{"compound": "Zn3Te2Se", "space_group": "Cc", "system": "(13-3) surface, ending in half a plane of Zn over Zn4Te4Se2, from the bulk band edges", "method": "r²SCAN+rVV10", "surface ionization potential (IP) [eV]": 5.6}
{"compound": "Y2Pd9Ag", "space_group": "P4/mmm", "method": "r2SCAN", "heat of formation [eV atom⁻¹]": -0.6}
{"compound": "La2ScMg", "space_group": "P4/mmm, tetragonal", "method": "r2SCAN", "calculated VBM–CBM gap [eV]": 0.0}
{"compound": "Co2VSe4", "space_group": "Cm", "method": "r2SCAN", "modulus of elasticity in shear [GPa]": 40.0, "Young's modulus [GPa]": 103, "Poisson ratio (ν)": 0.29, "theoretical density [g/cm³]": 6.67, "B [GPa]": 81.7, "elastic anisotropy (universal index)": 0.42}